DFT results

cubic Laves phase HoPt2 was studied in BEEF-vdW, with its ensemble's spread, where its ΔEf equals -1.08 eV/atom.
Within PET-OMat-S+D3(BJ) (machine-learned potential), monoclinic Sb3InSe2S2Te2 (Cm, No. 8) is found to have a ΔEf of -0.31 eV/atom.
TiRuO3 (R-3) was studied in GGA-PBEsol, where its ΔEf equals -1.93 eV/atom.
SiGe7 (I-42m) was studied in HSE06 (remark: doubtful: it includes the strain energy of another functional's geometry), where its ΔEf equals 0.01 eV/atom.
hexagonal Lu3NiGa2Al3 (P-62m, No. 189) was studied in HSE06 (remark: doubtful: it includes the strain energy of another functional's geometry), where its ΔEf equals -0.74 eV/atom.
Hf2TaTi3N6 (R32) was studied in r²SCAN, where its ΔEf equals -1.71 eV/atom.
orthorhombic Rh6Cu3SnSi2 (Immm, No. 71) was studied in rVV10 (remark: doubtful: it includes the strain energy of another functional's geometry), where its ΔEf equals -0.37 eV/atom.
tetragonal Ni3PtZn4 (P4/mmm, No. 123) was studied in r²SCAN, where its ΔEf equals -0.33 eV/atom.
In the lab, NiSe (phase not stated) shows a formation enthalpy of -14.1 kcal/mol, or -0.306 eV/atom (298 K). Within LDA, orthorhombic NiSe (Cmcm, No. 63) is found to have a ΔEf of -0.29 eV/atom.
Sr2AuP2 (C2/m) was studied in r2SCAN+rVV10, where its ΔEf equals -1.06 eV/atom.
Within HSE06, trigonal ordered Hf0.5Zr0.5NiCuAl (P3m1, No. 156) (superlattice, 1/1 stacking) is found to have a ΔEf of -0.51 eV/atom.
rhombohedral NaGaO2 (R-3m, No. 166) was studied in r2SCAN+rVV10, where its ΔEf equals -2.10 eV/atom.
Within r²SCAN, a configurationally random alloy of YMg0.733Zn0.267 (Pm-3m, No. 221) is found to have a ΔEf of -0.17 eV/atom.
Within r²SCAN, tetragonal Sr3Cu2O6 (I4/mmm, No. 139) is found to have a ΔEf of -1.98 eV/atom.
KGeH2F8 (P-1) was studied in r²SCAN, where its ΔEf equals -2.16 eV/atom.
Within r2SCAN+U, triclinic LuFe2O4 (P1, No. 1) is found to have a ΔEf of -2.42 eV/atom.
Within WC, orthorhombic ordered In0.6Al0.4N (Imm2, No. 44) (remark: doubtful: it includes the strain energy of another functional's geometry) is found to have a ΔEf of -0.71 eV/atom.
monoclinic ordered ScTa0.5Nb0.5O4 (P2, No. 3) was studied in r2SCAN+D3(BJ) (remark: doubtful: it includes the strain energy of another functional's geometry), where its ΔEf equals -3.46 eV/atom.
Within r²SCAN, monoclinic BiAs2SbSe2Te4 (Pm, No. 6) (remark: doubtful: it includes the strain energy of another functional's geometry) is found to have a ΔEf of -0.09 eV/atom.
Within r²SCAN, tetragonal ScMgNb (P4/nmm, No. 129) is found to have a ΔEf of 0.00 eV/atom.
Within r2SCAN+rVV10, monoclinic RbAuSe3 (C2/c, No. 15) is found to have a ΔEf of -0.52 eV/atom.
Zr5BSn3 (P63/mcm) was studied in SevenNet-0 (machine-learned potential), where its ΔEf equals -0.69 eV/atom.
Within MACE-MPA-0 (machine-learned potential), tetragonal VNiGa (I4mm, No. 107) is found to have a ΔEf of -0.26 eV/atom.
Within r²SCAN, monoclinic CoTeO4 (P21/c, No. 14) is found to have a ΔEf of -1.16 eV/atom.